Simulation summary

Compound	Symmetry	Functional	Result
Hg4MgSe2Te3	R3m, no. 160	GGA-PBEsol	conventional cell volume (hexagonal axes) 962.3 Å³; number of atoms in the cell 30
NiPdPtFe5	Amm2, no. 38	MACE-MPA-0 (machine-learned potential)	volume of the unit cell (16 atoms) 206.9 Å³; volume per atom 12.93 Å³
Ga2Al2N3P	Pm	PET-MAD-S 1.6 (machine-learned potential)	unit cell volume (8 atoms) 102.3 Å³
Fe2Co5Ni	P4/mmm	PET-OMat-S (machine-learned potential)	cell volume V 88.59 Å³; number of atoms in the cell 8; volume per atom 11.07 Å³
chalcopyrite GaCuTe2	-	PET-OMat-S (machine-learned potential)	volume of the conventional unit cell 451.3 Å³; number of atoms in the cell 16; volume per atom 28.21 Å³
Au3CuTi4	Pmma, no. 51	r²SCAN	volume of the conventional unit cell 259.0 Å³; number of atoms in the cell 16
PbSe	Cmcm, no. 63	rev-vdW-DF2	volume of the conventional unit cell (8 atoms) 230.2 Å³
Ag5Pt3	R-3m, no. 166	GGA-PBEsol	cell volume V (hexagonal axes) 379.6 Å³; number of atoms in the cell 24